Computed values

DFT-r2SCAN predicts that LaYIrPd in F-43m has a permittivity at 633 nm (ε1) of -0.92 and a permittivity at 633 nm (ε2) of 15.

DFT-r2SCAN predicts that HfCuIn2 in P4/mmm has a permittivity at 633 nm (ε1) of 9.3 and a permittivity at 633 nm (ε2) of 23.

DFT-r2SCAN predicts that La2RhAuGa in P21/m has a permittivity at 633 nm (ε1) of -0.49 and a permittivity at 633 nm (ε2) of 17.

DFT-r2SCAN predicts that SmIrIn2 in Cmcm has a permittivity at 633 nm (ε1) of 3.6 and a permittivity at 633 nm (ε2) of 19.

DFT-r2SCAN gives WRhIr2 in Amm2 a permittivity at 633 nm (ε1) of 19 and a permittivity at 633 nm (ε2) of 34.

DFT-r2SCAN predicts that TaPdPt6 in P4/mmm has a permittivity at 633 nm (ε1) of 0.31 and a permittivity at 633 nm (ε2) of 47.

DFT-r2SCAN gives Ba2Pt3ZnGa4 in P-4m2 a permittivity at 633 nm (ε1) of -5.9 and a permittivity at 633 nm (ε2) of 16.

DFT-r2SCAN predicts that Sc2Ni4ZnGa3 in P-4m2 has a permittivity at 633 nm (ε1) of -3.5 and a permittivity at 633 nm (ε2) of 14.

DFT-r2SCAN gives Sr2IrAu3Sn4 in P-4m2 a permittivity at 633 nm (ε1) of -7.7 and a permittivity at 633 nm (ε2) of 13.

DFT-r2SCAN gives La3Mg5 in Cmmm a permittivity at 633 nm (ε1) of -6.4 and a permittivity at 633 nm (ε2) of 18.

DFT-r2SCAN gives La3ZnIn2 in P4/mmm a permittivity at 633 nm (ε1) of -1.5 and a permittivity at 633 nm (ε2) of 24.

DFT-r2SCAN gives ScIr2Ga3 in Cmcm a permittivity at 633 nm (ε1) of -2.8 and a permittivity at 633 nm (ε2) of 21.

DFT-r2SCAN predicts that BaAuInAl2 in I4mm has a permittivity at 633 nm (ε1) of -5.3 and a permittivity at 633 nm (ε2) of 22.

DFT-r2SCAN predicts that Sc2PtAs in Amm2 has a permittivity at 633 nm (ε1) of 14 and a permittivity at 633 nm (ε2) of 16.

DFT-r2SCAN gives Ni3CuC in Pm-3m a permittivity at 633 nm (ε1) of -1.0 and a permittivity at 633 nm (ε2) of 18.

DFT-r2SCAN predicts that Ru3Rh in Pmmn has a permittivity at 633 nm (ε1) of -2.4 and a permittivity at 633 nm (ε2) of 57.